Calculated properties

PBEsol+DMFT predicts that LaPdSiN in #129 has a Sommerfeld coefficient γ of 3.748 mJ/(mol K²).
PBEsol+DMFT predicts that the (110) surface plane of TaCo2In in #225 (t_film = 4.3 Å) has a Sommerfeld coefficient γ of 15.280 mJ/(mol K²).
PBEsol+DMFT predicts that WRuAl2 in #40 has a Sommerfeld coefficient γ of 6.220 mJ/(mol K²).
PBEsol+DMFT gives MoNbSe4 in #51 a Sommerfeld coefficient γ of 9.600 mJ/(mol K²).
PBEsol+DMFT gives Zr2VC3 in #71 a Sommerfeld coefficient γ of 6.474 mJ/(mol K²).
PBEsol+DMFT gives Ta2MoWN2 in #99 (m/n superlattice, m = 1, n = 1) a Sommerfeld coefficient γ of 3.360 mJ/(mol K²).
PBEsol+DMFT gives Ni3In2Se2 in R-3m (+2% biaxial strain in the (0001) plane, other dimensions held) a Sommerfeld coefficient γ of 10.423 mJ/(mol K²).
PBEsol+DMFT gives MoMnOsZn in F-43m a Sommerfeld coefficient γ of 30.216 mJ/(mol K²).
PBEsol+DMFT gives SrRu2O6 in #162 a Sommerfeld coefficient γ of 9.396 mJ/(mol K²).
PBEsol+DMFT gives Hf2TiC2 in #166 a Sommerfeld coefficient γ of 4.295 mJ/(mol K²).
PBEsol+DMFT predicts that CoCu3 in #12 has a Sommerfeld coefficient γ of 24.444 mJ/(mol K²).
PBEsol+DMFT predicts that VTaMnGe in #216 has a Sommerfeld coefficient γ of 21.468 mJ/(mol K²).
PBEsol+DMFT gives Hf2TiN2 in #12 a Sommerfeld coefficient γ of 5.160 mJ/(mol K²).
PBEsol+DMFT predicts that Ti2MnIn in #123 (under 8 GPa) has a Sommerfeld coefficient γ of 5.088 mJ/(mol K²).
PBEsol+DMFT gives Hf2CoN in #63 a Sommerfeld coefficient γ of 7.940 mJ/(mol K²).
PBEsol+DMFT gives the (100) surface plane of paramontroseite VO2 in #62 (t_film = 4.6 Å) a Sommerfeld coefficient γ of 21.780 mJ/(mol K²).
PBEsol+DMFT gives Sr4Ni3P in #25 a Sommerfeld coefficient γ of 13.280 mJ/(mol K²).
PBEsol+DMFT gives IrRu5 in #65 a Sommerfeld coefficient γ of 15.858 mJ/(mol K²).
PBEsol+DMFT gives L21 TiNi2Sn a Sommerfeld coefficient γ of 6.876 mJ/(mol K²). In the lab, TiNi2Sn (Fm-3m) shows a Sommerfeld coefficient of 6.88 mJ/(mol K²) (Heusler).
PBEsol+DMFT gives Co2Cu5Al in #166 ([0001] axis strained uniaxially by +1.5%) a Sommerfeld coefficient γ of 70.760 mJ/(mol K²).
PBEsol+DMFT predicts that CoNi2InSb in #187 has a Sommerfeld coefficient γ of 17.520 mJ/(mol K²).
PBEsol+DMFT gives the (100) surface plane of PtPd6Ag2 in #12 (t_film = 4.1 Å) a Sommerfeld coefficient γ of 37.008 mJ/(mol K²).
PBEsol+DMFT gives W2AlNi in #25 (lattice fixed to that of W2IrNi) a Sommerfeld coefficient γ of 11.340 mJ/(mol K²).
PBEsol+DMFT gives VW3S2Se6 in #187 a Sommerfeld coefficient γ of 14.59 mJ/(mol K²).
PBEsol+DMFT predicts that Mg2NiAl in #194 (+1.5% [1-100] uniaxial strain, lateral dimensions fixed) has a Sommerfeld coefficient γ of 3.540 mJ/(mol K²).
PBEsol+DMFT predicts that FeAlGe in #129 (under +6.75% shear between [110] and [001]) has a Sommerfeld coefficient γ of 4.863 mJ/(mol K²).
PBEsol+DMFT gives AgCoPd2As2 in #115 (lattice fixed to that of RhCoPd2As2) a Sommerfeld coefficient γ of 17.772 mJ/(mol K²).
PBEsol+DMFT predicts that Hf3Ni2Si3Ge in #8 has a Sommerfeld coefficient γ of 6.606 mJ/(mol K²).
PBEsol+DMFT predicts that Sc4ZrTiIn6 in #139 has a Sommerfeld coefficient γ of 34.27 mJ/(mol K²).
PBEsol+DMFT gives the (100) surface of CoTi2S4 in C2/m (11.0 Å film) a Sommerfeld coefficient γ of 21.637 mJ/(mol K²).
PBEsol+DMFT gives Ti3TaMg2C2 in P3m1 a Sommerfeld coefficient γ of 19.040 mJ/(mol K²).
PBEsol+DMFT gives ZrNb2N in #129 a Sommerfeld coefficient γ of 5.612 mJ/(mol K²).